Computed values

compound; space group; method; result
orthorhombic Cs2Pb2O3; Pnna; HSE; "unit cell volume 775.0 Å³; number of formula units Z 4"
IrI2Cl; C2/m; r2SCAN+rVV10; "unit cell volume 478.6 Å³; number of atoms in the cell 16"
rhombohedral La2FeCoO6; R-3; PET-OMat-S+D3(BJ) (machine-learned potential); "unit cell volume (hexagonal axes) 346.2 Å³; number of atoms in the cell 30"
rhombohedral CsYS2; R-3m; DFT-LDA; unit cell volume (hexagonal axes, Z = 3) 324.7 Å³
HfZr3Se8; Pmmm; GGA-PBE; "unit cell volume 283.1 Å³; number of formula units Z 1; volume per atom 23.59 Å³"
trigonal Sr3Ag2Sn2P4; P-3m1; AM05; unit cell volume (Z = 1) 264.6 Å³
hexagonal LaPd5; P6/mmm; r²SCAN; "unit cell volume 110.7 Å³; number of formula units Z 1"
rhombohedral Ag5Cu3; R-3m; GGA-PBEsol; "unit cell volume (hexagonal axes) 357.5 Å³; number of atoms in the cell 24"
cubic Ti2Ni; Fd-3m; MEAM (force field); "unit cell volume 1406 Å³; number of formula units Z 32"
Be2SnSiP4; I-4; r²SCAN; "unit cell volume 292.0 Å³; number of formula units Z 2"
monoclinic TaPd2; C2/m; PET-MAD-S 1.6 (machine-learned potential); "unit cell volume 92.97 Å³; number of formula units Z 2"
fluorite-type CoF2; -; r2SCAN+rVV10; unit cell volume (Z = 4) 120.7 Å³
BaB6; Pm-3m; revPBE; unit cell volume (Z = 1) 79.10 Å³
trigonal Ni2AuInSb; P3m1; GGA-PBEsol; "unit cell volume (Z = 1) 83.50 Å³; volume per atom 16.70 Å³"
orthorhombic Cs2CdSn3Se8; P212121; revPBE+D3; "unit cell volume 1834 Å³; number of formula units Z 4"
Mg2Ag2Au5; P-1; r²SCAN; "unit cell volume (Z = 1) 156.6 Å³; volume per atom 17.40 Å³"